Compound; Space group; Theory; Result
PbGe3Te4; R3m; MS2; volume of the conventional unit cell (hexagonal axes, 24 atoms) 680.5 Å³
claudetite II (As₂O₃); P2₁/c; r2SCAN meta-GGA; volume of the conventional unit cell (Z = 4) 326.0 Å³
BiSb₃Te₆; Cm; PBE+D3(BJ); "volume of the conventional unit cell 625.7 Å³; number of formula units Z 2; volume per atom 31.29 Å³"
Ba₂TiZrO₆; P4/mmm; r2SCAN meta-GGA; "volume of the conventional unit cell 138.1 Å³; number of atoms in the cell 10"